First-principles data

Ta3W2Cr (Cmmm)
functional: r²SCAN
states at Fermi level with spin-orbit coupling: 0.74 per eV per atom
cohesive energy with spin-orbit coupling: 6.89 eV/atom

clinopyroxene MgGeO3 (C2/c), holes
functional: HSE06 + spin-orbit coupling
highest power factor over relaxation time (300 K): 15 ×10¹⁰ W/(m K² s)
highest power factor over relaxation time (600 K): 34 ×10¹⁰ W/(m K² s)
highest power factor over relaxation time (900 K): 40 ×10¹⁰ W/(m K² s)

Cu6NbVSe8 (P-42m)
functional: r²SCAN
electron Frohlich coupling: 0.185
electron polaron binding: 5.1 meV
electron polaron mass: 1.8 m_e
hole Frohlich coupling: 0.117
hole polaron binding: 3.2 meV
hole polaron mass: 0.69 m_e

Sc3Ni2IrSn3 (P-62m)
functional: r²SCAN
permittivity at 633 nm (ε1): 11
permittivity at 633 nm (ε2): 24

BiSb3S6 (P21/m)
functional: r²SCAN+rVV10
remark: without LO-TO splitting
top optical phonon: 348 cm-1

Pb2TiGeO6 (P4mm)
functional: r²SCAN shifted to the HSE06 gap
refractive index at 589 nm (across c): 2.41
refractive index at 589 nm (along c): 2.36

VSn2(001) surface (Fddd), outermost layer half a layer of Sn, subsurface Sn and 2 V
functional: r²SCAN
work function: 4.5 eV

CuIn5Se8 (C2)
functional: r²SCAN+rVV10
mean Bader basin volume (Cu): 15.6 Å³
mean Bader basin volume (In): 21.0 Å³
mean Bader basin volume (Se): 32.9 Å³

Li2MnAlS4 (P2/m)
functional: r²SCAN
net moment: 0.0 μB/atom

InAsO4 (Cmcm)
functional: r²SCAN
bulk over shear modulus: 1.86
longitudinal sound speed: 5.18 km/s
transverse sound speed: 2.90 km/s
mean sound speed: 3.23 km/s
Debye temperature: 408 K
minimum lattice thermal conductivity: 1.1 W/(m K)

Ca4MnN4 (Pnma)
functional: r²SCAN
computed least direct gap: 0.69 eV

Zn11InGa (C2/m)
functional: r²SCAN
unscreened plasma energy of free electrons: 7.41 eV
least unscreened plasma energy over polarisations: 6.44 eV
lowest plasmon: 11.75 eV
plasmonic quality −ε1/ε2 at 633 nm: 1.4
sunlight absorbed by an opaque piece: 14 %
daylight through a 10 nm film: 11 %

As4S3Te3, Se substituting for Te (6-fold site) in a sheet, 1 in 6
functional: PBEsol+D3(BJ)
remark: doubtful: it includes the strain energy of another functional's geometry
substitution energy: -0.5 eV

YPd14Bi (P4/mmm)
functional: r²SCAN
interband ε2 (0.5 eV): 112
interband ε2 (0.75 eV): 70
interband ε2 (1 eV): 49
interband ε2 (1.25 eV): 36
interband ε2 (1.5 eV): 26
interband ε2 (2 eV): 18

ordered In0.125Al0.875N (Cm), antisite N on the In sublattice
functional: r²SCAN with HSE06 band edges
emission width at 300 K (hole capture at charge 0): 0.57 eV

Cu3InSnSe2 (R-3m)
functional: PBEsol
volume: 18 Å³/atom